hexagonal In1 Pd5 Sc3 (space group P6₃/mcm, No. 193) was studied in r2SCAN meta-GGA, where its mean Bader basin volume (Sc) equals 10.4 Å³, its mean Bader basin volume (Pd) equals 21.2 Å³ and its mean Bader basin volume (In) equals 18.9 Å³. rhombohedral Ca3 Rh7 Zn2 (space group R3̄m, No. 166) was studied in r2SCAN meta-GGA, where its mean Bader basin volume (Ca) equals 12.9 Å³, its mean Bader basin volume (Rh) equals 20.0 Å³ and its mean Bader basin volume (Zn) equals 13.4 Å³. CuMg6CoO8 (space group P4/mmm) was studied in r2SCAN+U, where its mean Bader basin volume (Cu) equals 8.7 Å³, its mean Bader basin volume (Mg) equals 4.5 Å³, its mean Bader basin volume (Co) equals 8.7 Å³ and its mean Bader basin volume (O) equals 13.1 Å³. Within r2SCAN meta-GGA, monoclinic Cs1 Er1 O7 P2 (space group P2₁/c, No. 14) is found to have a mean Bader basin volume (Cs) of 36.8 Å³, a mean Bader basin volume (Er) of 12.8 Å³, a mean Bader basin volume (P) of 2.8 Å³ and a mean Bader basin volume (O) of 17.2 Å³.